monoclinic lithium lutetium tungsten oxide LiLuW₂O₈ (P2/c), temp. 300 K | DFT (r2SCAN) | a-axis κ_ph within one 100 nm crystallite: 2.8 W/m·K | lattice thermal conductivity along the b axis within a single 100 nm grain: 1.4 W/m·K | lattice contribution to the thermal conductivity along c within one grain of size 100 nm: 2.0 W/m·K
ilmenite-type ZnSiO₃ (R-3), at p = 5 GPa | hybrid DFT (HSE06) | calculated minimum direct band gap: 6.453 eV
kieserite-type H₂NiSeO₅, neutral V_H center, 36-atom cell, μ_i = μ_i(pure element) | DFT-PBEsol | defect formation energy: 2.0 eV
orthorhombic Sc-Zr-Ni-Al compound Sc₂ZrNi₃Al₃ (Amm2) | DFT (r2SCAN) | C11: 149 GPa | C12: 115 GPa | C13: 110 GPa | C22: 194 GPa | C23: 76.7 GPa | C33: 198 GPa
KNa2Hg3SbP (R3m), on the lattice of KNa2Au3SbP | hybrid DFT (HSE06) | calculated band gap: 0.0 eV
monoclinic potassium cadmium zinc oxide K₂CdZn₂O₄ (C2/m) | DFT (r2SCAN) | E_f: -1.5 eV atom⁻¹
KFe2Al3Si2O10(OH)2 (P1) | r2SCAN+U | energy above the convex hull: 0.0 meV per atom | crystal density: 3.19 g/cm^3; vs experiment: KFe2Al3Si2O10(OH)2 (siderophyllite, C2/m): density = 3.1 g/cm³
cubic strontium gold arsenide Sr₂AuAs (Fm-3m) | r2SCAN+rVV10 | m*_DOS (electrons): 1.1 m₀ | effective DOS N_c (T = 300 K): 2.8e+19 per cm³ | energy of the next conduction band above the lowest one: 1.25 eV | effective hole mass: 0.21 m₀ | hole DOS mass m_dh: 0.90 m₀ | 300 K effective density of valence-band states N_V: 2.1e+19 per cm³
CaCu6Al6 (Immm) | DFT (r2SCAN) (remark: metallic, and in good metals electrons carry most of the heat) | B/G ratio: 1.46 | P-wave velocity V_P: 6.46 km s⁻¹ | transverse speed of sound: 3.87 km s⁻¹ | Debye velocity: 4.28 km s⁻¹ | T_D: 525 K | theoretical minimum κ_L: 1.3 W/m·K
CoAl (110) [Pm-3m]/AlGa₃N₄ (010) [Cm] [wurtzite (11-20)] | r2SCAN+rVV10 (remark: this method failed a lab check: work of separation) | ideal work of separation (W_sep): 2.05 J m-2
orthorhombic RuAsP (Pmn2₁) | DFT (r2SCAN) | shortest Ru–P bond length: 2.35 angstrom | shortest As–P bond length: 2.37 angstrom
ZnAl₂Se₄ (100) [I-4]/GaP (100) [F-43m] heterostructure | r2SCAN+rVV10 with HSE06 band edges | valence band lineup (film measured from the substrate): -1.74 eV | conduction band lineup (film measured from the substrate): -0.72 eV
Ca3Sc2Si3O12 (Ia-3d) | PBEsol, at the ground state's structure | Ce(III) 5d level depth below E_C (est.): 0.88 eV
monoclinic MoS₂Br₁₂ (C2/m) | r2SCAN+U+rVV10 | calculated band gap: 0.9 eV
trigonal actinium scandium tungsten oxide AcScWO₆ (P312) | r2SCAN+D3(BJ) | calculated band gap: 3.8 eV
Ba4YRu3O12 (Cm) | DFT (r2SCAN) | crystal density: 6.47 g/cm^3
monoclinic indium vanadium oxide InV₃O₉ (C2/c), (111) face | DFT (r2SCAN) (remark: may be polar) | E_surf: 0.7 J m-2
SrGaN (P4/nmm), -3% uniaxial strain along [100], other dimensions held | mBEEF | DOS near E_F (about ±0.2 eV): 0.169 states/eV per atom | E_strain: 4.519 meV per atom | uniaxial stress (tension positive): -2.526 GPa
rhombohedral magnesium vanadium oxide Mg₆V₂O₉ (R-3) | DFT (r2SCAN) | bulk modulus B_0: 157 GPa
monoclinic Tb-Pt-Zn compound Tb₂PtZn (P2₁/m), (111) face | DFT (r2SCAN) | workfunction: 3.4 eV
rhombohedral Mg-Ag-Ga compound MgAg₃Ga₃ (R-3), neutral V_Ag center, 28-atom cell, μ_i = μ_i(pure element) | DFT (r2SCAN) | defect formation energy: 0.4 eV
Bi10Fe8O27 (Cm) | r2SCAN+U | crystal density: 7.75 g/cm^3 | ΔE vs. competing phases: 31 meV per atom
Th3Ni2B2C3 (I4/mmm) | DFT (r2SCAN) | unscreened plasma energy of the conduction electrons: 3.99 eV | minimum principal-axis bare plasma energy ħω_p,min: 2.32 eV | lowest volume plasmon energy E_p: 15.65 eV | solar absorptance at zero transmittance: 52 % | VLT (10 nm film): 27 % | hyperbolic bandwidth: 0.00 eV
tetragonal Sr₄SbP₂ (I-42d) | r2SCAN+rVV10 | density of states at the Fermi energy including spin-orbit interaction: 0.79 per eV per atom